DFT results

Task: estimate the r²SCAN result for V6MoSi in Pm-3.
Answer: bulk modulus 206 GPa

Q: What does r²SCAN give for tetragonal NbRu?
A: The states at the Fermi level is 1.14 per eV per atom.

Task: estimate the HSEsol result for FeOCl in Pmmn.
Answer: spin moment of Fe 3.90 μB

Q: What does r2SCAN+rVV10 give for tetragonal Sr$_{2}$Ca$_{2}$SbAsO in I4mm (evaluated at temperature T = 600 K)?
A: The lattice thermal conductivity (a) is 2.2 W/(m K), the lattice thermal conductivity (b) is 2.2 W/(m K) and the lattice thermal conductivity (c) is 1.1 W/(m K).

Task: estimate the r²SCAN result for monoclinic Mg$_{5}$Ni$_{3}$ in C2/c.
Answer: unscreened plasma energy of free electrons 4.13 eV, least unscreened plasma energy over polarisations 3.82 eV, lowest plasmon 11.71 eV, plasmonic quality −ε1/ε2 at 633 nm 0.44, sunlight absorbed by an opaque piece 32 % and daylight through a 10 nm film 25 %

Q: What does PBEsol+DMFT give for the neutral point defect Va$_{\mathrm{Ru}}$ in rhombohedral La$_{2}$RuSi in R3m (calculated in a cell of 28 atoms)?
A: The largest lasting moment of a d shell in the paramagnet is 0.058 μB and the largest instantaneous moment of a d shell is 1.467 μB.

Task: estimate the rev-vdW-DF2 result for rhombohedral ordered Sr$_{0.5}$Ca$_{0.5}$BiO$_{3}$ in R3 (-2.25% (10$\bar{1}$0) biaxial strain).
Answer: theoretical band gap 1.80 eV

Q: What does r2SCAN+rVV10 with HSE06 band edges give for a Cu$_{3}$Au(100) [Pm$\bar{3}$m] contact on Sb$_{2}$S$_{3}$(100) [Pnma] (remark: this method failed a lab check: a barrier's change between two metals on one substrate)?
A: The electron barrier is 0.73 eV and the hole barrier is 1.06 eV.

Q: What does PBEsol+DMFT give for hexagonal MnCN$_{2}$ in P$\bar{6}$m2?
A: The largest lasting moment of a d shell in the paramagnet is 4.729 μB and the largest instantaneous moment of a d shell is 4.757 μB.

Q: What does HSE06 give for interstitial Mg in α-quartz SiO2 in P3221 (remark: further charges may be stable)?
A: The transition level above valence band (+2/0) is 5.68 eV and the transition level below conduction band (+2/0) is 2.13 eV.

Q: What does r2SCAN+rVV10 give for orthorhombic La$_{3}$MgO in Imm2?
A: The quadrupole coupling size (O) is 2.13 MHz and the highest NQR line (O) is 0.637 MHz.

Q: What does r²SCAN give for orthorhombic FrIrTeO$_{6}$ in Imma?
A: The mean Bader charge (Fr) is 0.93 e, the mean Bader charge (Ir) is 2.16 e, the mean Bader charge (Te) is 3.42 e and the mean Bader charge (O) is -1.08 e.